| Crystal | Symmetry | Method | Result |
|---|---|---|---|
| RbTlSrCr2O8 | R3m, No. 160 | r²SCAN+rVV10 | magnetic moment per formula unit 0.00 μB |
| Al5AsP4 | Cmc21 | r²SCAN+rVV10 | net magnetic moment 0.00 μB per formula unit |